Simulation summary

compound; space group; lab value; theory; result
2H-NbS2; P63/mmc; NbS2 (phase not stated): bulk modulus = 57 GPa; rVV10; B_0 52 GPa
K2PtS2; #71; -; DFT (r2SCAN); "m_e* (DOS) 3.2 m₀; N_c at 300 K 1.5e+20 cm⁻³; ΔE to next CB 2.07 eV; hole effective mass m_p* 1.7 m₀; m_h* (DOS) 6.0 m₀; effective density of states in the valence band at 300 K 3.7e+20 cm⁻³"